DFT results

## Sr3Hf2O7 in Ccce, (010) surface
the study of adsorption in HSE06+D4 (starting from r²SCAN's structures) results
F* adsorption energy ΔE_ads (hybrid DFT, HSE06+D4): 0.844 eV

## InSe(0001) (P6₃/mmc) with a tetragonal Li₂CN₂(101) overlayer
r²SCAN+rVV10 results
ideal work of separation: 0.247 J m⁻²
smallest cross-interface atomic separation: 2.74 angstrom
interface dipole (ID): -0.0562 eV

## TaPdGe in Pnma
r²SCAN results
mean imaginary part of the interband dielectric function from 800 to 2500 nm: 28

## perovskite-type YRh3B in Pm-3m
r²SCAN results
Re(ε) at 633 nm: 13
dielectric loss factor ε″ at 633 nm wavelength: 30

## CoPd₂Be₁₅ in P3m1, spin-orbit: if heavy
phonons alone in r²SCAN, at 300 K results
resistivity due to electron-phonon scattering at 300 K: 13.03 μΩ·cm
electronic mean free path ℓ at T = 300 K from r²SCAN, with any spin–orbit coupling correction included: 20.8 nm

## tetragonal ZnSiAs₂(101) with a monoclinic Ga₂O₃(100) overlayer
r²SCAN+rVV10 with HSE06 band edges results
barrier height for holes going from Ga₂O₃ to ZnSiAs₂: -2.80 eV
barrier height for electrons going from ZnSiAs₂ to Ga₂O₃: -0.33 eV

## LaMg₂GeSi in I4mm
r²SCAN results
enthalpy of formation: -0.56 eV/atom

## TaNbAu₄ in Cmmm
GGA-PBEsol results
mean density of states in a window of roughly ±0.4 eV centred on E_F: 0.338 states/eV per atom
G_H: 75.16 GPa
Hill-averaged Young's modulus: 201.7 GPa
E_mix (ref. NbAu₂ and TaAu₂, both P6/mmm): -2.459 meV atom⁻¹
Voigt-Reuss-Hill Poisson ratio ν_VRH: 0.342
speed of sound (longitudinal, polycrystalline): 4.231 km s⁻¹